Simulation summary

| Formula | Symmetry | Functional | Result |
|---|---|---|---|
| rocksalt CaTe | No. 225 | r2SCAN | volume of the unit cell 259.8 Å³; number of formula units Z 4 |
| β-brass (CuZn) | No. 221 | revPBE | conventional cell volume (Z = 1) 26.54 Å³; volume per atom 13.27 Å³ |
| alpha-ZnP2 | - | r2SCAN+rVV10 | unit cell volume (Z = 8) 466.6 Å³ |
| BaCaHg2Bi4 | Imma | r2SCAN | unit cell volume 1002 Å³; number of formula units Z 4 |
| AlSbTe3 | No. 160 | vdW-DF-C09 | conventional cell volume (hexagonal axes, Z = 3) 438.5 Å³; volume per atom 29.24 Å³ |
| Tl2BaThI8 | No. 10 | r2SCAN+rVV10 | unit cell volume (Z = 1) 588.6 Å³ |
| FeIr3Ni2 | Cmmm | r2SCAN | unit-cell volume (Z = 2) 152.4 Å³ |
| GaAlP2 | No. 156 | GFN1-xTB (tight binding) | volume of the conventional unit cell 87.72 Å³; number of formula units Z 1 |
| Pt2CoNiAl4 | No. 123 | PBEsol | unit cell volume 104.0 Å³; number of atoms in the cell 8 |
| Ga3AlP4 | No. 38 | LDA | volume of the unit cell 316.7 Å³; number of formula units Z 2 |
| WMo3N4 | P-6m2 | PET-OMAD-S (machine-learned potential) | cell volume 79.05 Å³; number of formula units Z 1 |
| ordered Hf0.5Zr0.5Co | No. 225 | r2SCAN | conventional cell volume (16 atoms) 259.5 Å³ |
| Na2ZnPtO4 | No. 13 | r2SCAN | unit cell volume (16 atoms) 175.2 Å³ |
| matlockite-type BaFCl | No. 129 | r2SCAN | unit cell volume (6 atoms) 140.5 Å³; volume per atom 23.41 Å³ |
| orthorhombic EuMnO3 | - | r2SCAN0 | unit-cell volume 231.2 Å³; number of atoms in the cell 20 |
| Li2GeSiO2N2 | Pmn21 | HSE06 | unit-cell volume (16 atoms) 162.6 Å³ |
| CsBrCl3 | No. 139 | r2SCAN+rVV10 | unit-cell volume 658.4 Å³; number of atoms in the cell 20 |
| ZnIn2Te4 | I-4 | optB86b-vdW | cell volume 471.2 Å³; number of atoms in the cell 14 |
| ZrTe2 | No. 166 | LDA | unit-cell volume (hexagonal axes, Z = 3) 262.5 Å³ |
| ordered Mo0.5W0.5O3 | No. 123 | PBE | unit cell volume 112.1 Å³; number of atoms in the cell 8 |
| InAlSb2 | I-42d | r2SCAN+rVV10 | conventional cell volume 507.0 Å³; number of formula units Z 4; volume per atom 31.69 Å³ |
| CuAlSSe | No. 9 | HSE06 | cell volume V (Z = 4) 323.6 Å³; volume per atom 20.23 Å³ |
| LaIr2Si2 | No. 139 | r2SCAN | conventional cell volume (10 atoms) 176.6 Å³ |
| ScAl3BN5 | No. 160 | r2SCAN | cell volume V (hexagonal axes) 309.4 Å³; number of formula units Z 3 |
| Pb3Ti2SiO9 | No. 123 | PBEsol | unit-cell volume (Z = 1) 172.1 Å³ |
| B2SbAs | No. 115 | PET-OMAD-S (machine-learned potential) | cell volume (Z = 1) 62.58 Å³ |
| C7H14BrNO | P-1 | r2SCAN+rVV10 | volume of the unit cell (Z = 2) 433.0 Å³ |
| Zr6In3C2As | No. 8 | HSE06 | unit cell volume (24 atoms) 472.6 Å³ |
| Cd2AlAsN4 | No. 31 | PET-OMat-S (machine-learned potential) | volume of the conventional unit cell 214.0 Å³; number of atoms in the cell 16 |
| 6H-Ba4Ta2O9 | No. 176 | r2SCAN | cell volume V 531.9 Å³; number of formula units Z 2 |
| Ca8PdAg2 | Cm | r2SCAN | cell volume V (22 atoms) 733.0 Å³ |
| La3Mo2WN6 | No. 12 | PET-OMAD-S (machine-learned potential) | volume of the unit cell (24 atoms) 342.5 Å³ |